First-principles data

MgV4O20P4 in P-1 was studied in r2SCAN+U, where its Curie point T_c equals 5.3 K, its MFA critical temperature T_c equals 7.5 K, its Curie-Weiss temperature θ_CW equals 7.5 K, its magnon bandwidth equals 6.8 meV, its spin stiffness D equals 18 meV Å² and its A_exch equals 0.04 pJ/m.
MgLiB2 in R3m (spin-orbit: if heavy) was studied in isotropic Eliashberg theory in r2SCAN, where its isotropic Eliashberg T_c equals 9.3 K.